First-principles data

Task: estimate the r²SCAN result for Cu₂NiPt [P4/mmm].
Answer: lowest optical-branch frequency at the BZ center (negative for an imaginary mode) 137.4 cm⁻¹

Task: estimate the MS0 result for AcAuAsH [P3m1].
Answer: calculated energy gap between occupied and unoccupied states 0.000 eV

Task: estimate the r²SCAN result for Mg₂HgTe₃ [P3₁] (temperature: 300).
Answer: κL along the highest-κ direction at room temperature (r2SCAN, BTE) 1.26 W/m·K, average LTC at room temperature excluding isotope scattering, from r2SCAN Boltzmann transport calculations 1.26 W/m·K, four-phonon scattering rate of heat-carrying phonons normalized to their total rate at room temperature (Boltzmann equation, r2SCAN functional) 22.0 %, phonon MFP at 50% of cumulative κL at room temperature from the Boltzmann transport equation with r2SCAN 101.7 nm, κ_lat along the a axis at room temperature from the phonon Boltzmann equation in r2SCAN 1.26 W/m·K and lattice thermal cond. κ_latt ∥ b (T = 300 K, r2SCAN, Boltzmann eq.) 1.26 W/m·K

Q: What does SevenNet-l3i5 (machine-learned potential) give for Mn₅Co₆In [Cmmm]?
A: The lowest optical-branch frequency at the BZ center (negative for an imaginary mode) is 50.34 cm⁻¹.

Task: estimate the HSEsol result for BaMg₈Hg₁₆Cd₇S₃₂ [I-42m].
Answer: calculated band gap including spin-orbit coupling 1.67 eV, D_calc 5.65 g/cc and energy relative to the most stable decomposition products 38 meV per atom

Q: What does r²SCAN give for Ba₃Au₄Sn₂ [C2/m]?
A: The magnetic moment is 0.0 μ_B/atom.

Task: estimate the PET-OMat-S (machine-learned potential) result for Y₂ZrAl₆ [P6/mmm].
Answer: bulk modulus B0 82 GPa

Task: estimate the r²SCAN result for Zr₂CuIn [P4/mmm].
Answer: EFG tensor eigenvalue Vzz for Zr 1.96 ×10²¹ V/m², EFG asymmetry parameter η at the Zr site 0.00, unsigned quadrupole coupling constant (QCC) of Zr 8.34 MHz, max. NQR freq. (Zr) 2.50 MHz, EFG tensor eigenvalue Vzz for Cu -0.04 ×10²¹ V/m² and EFG tensor eigenvalue Vzz for In -11.2 ×10²¹ V/m²

Q: What does r²SCAN+rVV10 give for BaN2Br2 [P-3m1]?
A: The average electron effective mass is 2.60 m_e.

Q: What does r²SCAN give for N on O's site next to interstitial H in cubic Y2O3 [Ia-3]?
A: The Eb (energy released on pairing) for N_O³⁺ + Hᵢ⁺ ⇌ (N_O-Hᵢ)⁴⁺ is -0.64 eV, the Eb (energy released on pairing) for N_O²⁺ + Hᵢ⁺ ⇌ (N_O-Hᵢ)³⁺ is -0.41 eV, the Eb (energy released on pairing) for N_O⁻ + Hᵢ⁺ ⇌ (N_O-Hᵢ)⁰ is 1.87 eV and the Eb (energy released on pairing) for N_O⁻ + Hᵢ⁻ ⇌ (N_O-Hᵢ)²⁻ is -0.23 eV.

Q: What does r²SCAN give for In₂Ga₄Sn₃ [C2/m]?
A: The R at λ = 450 nm is 86 %, the R at λ = 550 nm is 86 %, the R at λ = 633 nm is 85 % and the R at λ = 650 nm is 85 %.

Q: What does r²SCAN with spin–orbit coupling give for Ni₅Ir₂Zn [Fmm2]?
A: The MAE per unit volume is 1.75 MJ/m³, the magnetic anisotropy energy (MAE) is 0.15 meV per magnetic atom, the anisotropy field Ba is 9.5 T, the κ (magnetic hardness) is 3.20, the upper bound on (BH)_max is 43 kJ/m³ and the magnetization due to electron spin is 0.46 T.